TiWN2 (titanium tungsten nitride) (P4/mmm, no. 123) was studied in PBE, where its cell volume V (4 atoms) equals 39.69 Å³ and its volume per atom equals 9.923 Å³.
Within B3PW91, GeScGaTe4 (I-4, no. 82) is found to have a unit cell volume (14 atoms) of 503.6 Å³.
Within PBEsol, Re3Co5 (Pmm2) is found to have a unit cell volume of 96.05 Å³ and a number of formula units Z of 1.
Within vdW-DF3-opt2, perite (PbBiO2Cl) is found to have a unit cell volume of 391.8 Å³ and a number of formula units Z of 4.